Calculated properties

| compound | space group | functional | result |
|---|---|---|---|
| SrCaZn4 | F-43m | r2SCAN | minimum Zn–Zn interatomic distance 2.80 Å; closest Ca–Zn contact distance 3.29 Å; closest Sr–Zn contact distance 3.30 Å |
| PaLaRb2S4 | No. 10 | r2SCAN+rVV10 | closest Pa–S contact distance 2.81 Å; closest La–S contact distance 2.90 Å; closest Rb–S contact distance 3.29 Å |
| Pa2CuLiS5 | No. 36 | r2SCAN | closest Cu–S contact distance 2.24 Å; closest Li–S contact distance 2.50 Å; closest Pa–S contact distance 2.79 Å |
| Nb2LaO6Cl | No. 62 | r2SCAN | closest Nb–O contact distance 1.77 Å; closest La–O contact distance 2.32 Å; closest Nb–Cl contact distance 2.86 Å |
| InFe2La2 | No. 127 | r2SCAN | minimum Fe–Fe interatomic distance 2.32 Å; closest Fe–In contact distance 3.00 Å; closest La–Fe contact distance 3.08 Å |
| Zr6CoZn2 | P-62m | r2SCAN | closest Zr–Co contact distance 2.55 Å; closest Zr–Zn contact distance 2.91 Å |
| ScHf3 | Pmmn | r2SCAN | minimum Hf–Hf interatomic distance 3.12 Å; closest Sc–Hf contact distance 3.13 Å |
| Bi4ZnPd15 | No. 123 | r2SCAN | minimum Pd–Pd interatomic distance 2.73 Å; closest Pd–Zn contact distance 2.73 Å; closest Pd–Bi contact distance 2.81 Å |